Compound  Symmetry  Theory  Cell volume V (8 atoms) [Å³]
Mg2CoSn  P63/mmc  r²SCAN  144.6